Simulation summary

Q: What does r2SCAN0 give for NaLiPbGeBr3Cl3 [R3] (1 + 1 superlattice)?
A: The calculated electronic band gap is 5.15 eV.

Q: What does PBEsol give for Ca4RhAg3 [R-3m]?
A: The calculated electronic band gap is 0.00 eV.

Q: What does r2SCAN give for MoMn4SiC [Cmc21]?
A: The calculated electronic band gap is 0.00 eV.

Q: What does HISS+SOC give for SrCaAuBi [F-43m]?
A: The calculated electronic band gap is 0.30 eV.

Task: estimate the HSE03 result for Y4Co4Ga [C2/m] (remark: doubtful: it relaxed to a cell whose proportions differ from the given one's by over 8%).
Answer: calculated electronic band gap 0.00 eV

Task: estimate the HSEsol result for Mg8Hg16Cd7GeS32 [I-42m].
Answer: calculated electronic band gap 0.96 eV

Task: estimate the r2SCAN result for MgZr2Au3 [P4/mmm].
Answer: calculated electronic band gap 0.00 eV

Q: What does HSE06 give for LaCeO2I2 [P4mm]?
A: The calculated electronic band gap is 3.51 eV.

Q: What does r2SCAN give for Ti4TaAg3Al2 [P4mm] (on the lattice of Ti4TaRu3Al2)?
A: The calculated electronic band gap is 0.00 eV.

Task: estimate the HSE06 result for RbLiI2O6 [Pm].
Answer: calculated electronic band gap 4.82 eV

Q: What does r2SCAN+rVV10 give for CsK2At3 [P-3m1]?
A: The calculated electronic band gap is 3.54 eV.

Q: What does r2SCAN+rVV10 give for Mn5PtAs2 [Amm2]?
A: The calculated electronic band gap is 0.00 eV.